First-principles data

[G0W0@r²SCAN] Ag1 Te3 (Im-3m, #229): G0W0 electron inelastic mean free path at 5 eV = 3.8 nm, G0W0 hole lifetime at 2 eV = 4.3 fs, hole IMFP at 2 eV (G0W0) = 3.9 nm